Simulation summary

With PBE+D3(BJ), we obtain for 3R-WS$_2$ (R3m) a unit-cell volume (hexagonal axes) of 156.3 Å³ and a number of atoms in the cell of 9.
With BEEF-vdW, we obtain for HfTiSnPtSe8 (P2/m) (remark: doubtful: it relaxed to a cell whose proportions differ from the given one's by over 8%) a unit-cell volume of 321.3 Å³, a number of formula units Z of 1 and a volume per atom of 26.78 Å³.
With rVV10, we obtain for In4Te3 (Pnnm) a unit-cell volume (Z = 4) of 957.3 Å³ and a volume per atom of 34.19 Å³.
With DFT (r2SCAN), we obtain for orthorhombic SrIrZn$_2$ (Cmcm) a unit-cell volume (Z = 4) of 341.8 Å³.
With PET-OMAD-S (machine-learned potential), we obtain for tetragonal SrHfSb$_2$Se$_2$ (P4mm) a unit-cell volume of 150.5 Å³ and a number of atoms in the cell of 6.
Calculations on monoclinic NaAu$_3$O$_4$ (P2$_1$/c) with r²SCANh yield a unit-cell volume of 227.2 Å³ and a number of formula units Z of 2.
Calculations on orthorhombic MnTiO$_4$ (Cmmm) with r²SCAN+U yield a unit-cell volume (12 atoms) of 118.4 Å³.
With DFT (PBEsol), we obtain for tetragonal ScSb (P4/mmm) a unit-cell volume (2 atoms) of 44.99 Å³.
With r²SCAN+U+rVV10, we obtain for monoclinic MgMn$_5$Cl$_{12}$ (C2/m) a unit-cell volume (36 atoms) of 818.3 Å³.
Calculations on In₄TeSeS₂ (R3m) with HSE06+D3(BJ) yield a unit-cell volume (hexagonal axes) of 672.6 Å³ and a number of atoms in the cell of 24.
Calculations on monoclinic Na$_2$ZnSnSSe$_3$ (Cm) with DFT (LDA) yield a unit-cell volume of 385.4 Å³, a number of atoms in the cell of 16 and a volume per atom of 24.09 Å³.
Calculations on HfTaN (C2/m) with DFT (r2SCAN) yield a unit-cell volume of 171.1 Å³ and a number of formula units Z of 4.